Co7Ge3 (C2/m) was studied in PBEsol+DMFT, where its electronic specific heat coefficient C_el/T equals 66.51 mJ/(mol K²).
BaCu5AgP2 (P4/mmm) was studied in r2SCAN, where its energy above the hull (EAH) equals 17 meV per atom, its cohesive energy (E_coh) equals 3.83 eV per atom, its Fermi-level density of states equals 0.21 per eV per atom, its bare electronic specific heat coefficient γ equals 4.41 mJ/(mol K²) and its calculated density equals 6.88 g/cm^3.
dorallcharite (TlFe3(SO4)2(OH)6) was studied in r²SCAN+U, where its S_vib(50 K) equals 39 J/(mol K), its S_vib(100 K) equals 117 J/(mol K), its S_vib(200 K) equals 278 J/(mol K), its S_vib(298 K) equals 416 J/(mol K), its S_vib(600 K) equals 741 J/(mol K) and its S_vib(1000 K) equals 1022 J/(mol K).
CuAl3 (Pnma) was studied in r2SCAN, where its energy above the hull (EAH) equals 75 meV per atom, its cohesive energy (E_coh) equals 3.75 eV per atom, its Fermi-level density of states equals 0.30 per eV per atom, its bare electronic specific heat coefficient γ equals 2.84 mJ/(mol K²) and its calculated density equals 3.96 g/cm^3.
Within PBEsol+DMFT, MgTi2TaO6 (R3) (-0.8% biaxial strain in the (0001) plane) is found to have an electronic specific heat coefficient C_el/T of 19.83 mJ/(mol K²).
Ag3BiTe3 (R-3) was studied in r²SCAN+rVV10, where its C_V at 50 K equals 112.0 J/(mol K), its C_V at 100 K equals 153.3 J/(mol K), its C_V at 200 K equals 168.7 J/(mol K), its C_V at 298 K equals 172.2 J/(mol K), its C_V at 600 K equals 173.6 J/(mol K) and its C_V at 1000 K equals 174.3 J/(mol K).
Within r2SCAN, Ca2PtRuO6 (C2/m) is found to have an energy above the hull (EAH) of 70 meV per atom, a cohesive energy (E_coh) of 5.19 eV per atom, a Fermi-level density of states of 0.03 per eV per atom, a bare electronic specific heat coefficient γ of 0.7 mJ/(mol K²), a calculated density of 6.74 g/cm^3 and an E_form (SOC) of -1.880 eV per atom.
Nb2W4C3N3 (P3m1) was studied in PBEsol+DMFT, where its electronic specific heat coefficient C_el/T equals 7.63 mJ/(mol K²).
Fe3Ir8 (C2/m) was studied in PBEsol+DMFT, where its electronic specific heat coefficient C_el/T equals 54.35 mJ/(mol K²).
A15 V3Au was studied in PBEsol+DMFT, where its electronic specific heat coefficient C_el/T equals 38.248 mJ/(mol K²).
Within PBEsol+DMFT, half-Heusler HfRuSb is found to have an electronic specific heat coefficient C_el/T of 8.556 mJ/(mol K²).
YCoB4 (Pbam) was studied in r²SCAN, quasi-harmonic to first order, at constant pressure, with the electrons' part, if any, where its C_P (r²SCAN, T = 300 K) equals 100.2 J/(mol K).
LaNiGe (I4_1md) was studied in PBEsol+DMFT, where its electronic specific heat coefficient C_el/T equals 6.264 mJ/(mol K²).
Within r²SCAN+rVV10, Ba11Sb10 (Immm) is found to have an energy above the hull (EAH) of 0.0 meV per atom, a cohesive energy (E_coh) of 3.76 eV per atom, a Fermi-level density of states of 0.03 per eV per atom, a bare electronic specific heat coefficient γ of 1.3 mJ/(mol K²), a calculated density of 5.50 g/cm^3 and an E_form (SOC) of -1.265 eV per atom.
SrTi4O8 (P-1) was studied in r²SCAN+U, where its S_vib(50 K) equals 14 J/(mol K), its S_vib(100 K) equals 52 J/(mol K), its S_vib(200 K) equals 146 J/(mol K), its S_vib(298 K) equals 233 J/(mol K), its S_vib(600 K) equals 426 J/(mol K) and its S_vib(1000 K) equals 585 J/(mol K).
Within r2SCAN, Sc4Pt5Ag (P4/mmm) is found to have an energy above the hull (EAH) of 33 meV per atom, a cohesive energy (E_coh) of 5.86 eV per atom, a Fermi-level density of states of 0.35 per eV per atom, a bare electronic specific heat coefficient γ of 8.2 mJ/(mol K²), a calculated density of 12.14 g/cm^3 and an E_form (SOC) of -1.094 eV per atom.
Within r2SCAN, MoGe2 (P6_222) is found to have an energy above the hull (EAH) of 93 meV per atom, a cohesive energy (E_coh) of 4.51 eV per atom, a Fermi-level density of states of 0.07 per eV per atom, a bare electronic specific heat coefficient γ of 0.48 mJ/(mol K²) and a calculated density of 8.88 g/cm^3. Experimentally, MoGe2 (β, MoSi2 type, I4/mmm) has a density of 8.91 g/cm³ (calculated from X-ray cell).
Within r2SCAN, Sc3Pd2Al3 (P-62m) is found to have an energy above the hull (EAH) of 107 meV per atom, a cohesive energy (E_coh) of 4.58 eV per atom, a Fermi-level density of states of 0.60 per eV per atom, a bare electronic specific heat coefficient γ of 11.36 mJ/(mol K²) and a calculated density of 4.81 g/cm^3.
Within r2SCAN, MgTi5N6 (C2/m) is found to have an energy above the hull (EAH) of 0.0 meV per atom, a cohesive energy (E_coh) of 6.32 eV per atom, a Fermi-level density of states of 0.34 per eV per atom, a bare electronic specific heat coefficient γ of 9.5 mJ/(mol K²) and a calculated density of 5.07 g/cm^3.
Within r2SCAN, LaPd2Au10 (Fmmm) is found to have an energy above the hull (EAH) of 19 meV per atom, a cohesive energy (E_coh) of 3.87 eV per atom, a Fermi-level density of states of 0.33 per eV per atom, a bare electronic specific heat coefficient γ of 10.0 mJ/(mol K²), a calculated density of 15.71 g/cm^3 and an E_form (SOC) of -0.302 eV per atom.
MnZr4Se8 (C2/m) was studied in r2SCAN, where its energy above the hull (EAH) equals 0.0 meV per atom, its cohesive energy (E_coh) equals 5.05 eV per atom, its Fermi-level density of states equals 0.33 per eV per atom, its bare electronic specific heat coefficient γ equals 10.1 mJ/(mol K²) and its calculated density equals 5.58 g/cm^3.
Ti3Cu4 (I4/mmm) was studied in PBEsol+DMFT, where its electronic specific heat coefficient C_el/T equals 16.226 mJ/(mol K²).
Within PET-MAD, harmonic, at constant volume, on a structure that the potential relaxed and DFT didn't, GeTeSe (P2_1/c) is found to have a harmonic heat capacity at 298 K by a learned potential of 71.1 J/(mol K).
Within r2SCAN, Mg2Au2Bi (P4/mbm) is found to have an energy above the hull (EAH) of 88 meV per atom, a cohesive energy (E_coh) of 2.91 eV per atom, a Fermi-level density of states of 0.33 per eV per atom, a bare electronic specific heat coefficient γ of 3.90 mJ/(mol K²), a calculated density of 10.49 g/cm^3 and an E_form (SOC) of -0.387 eV per atom.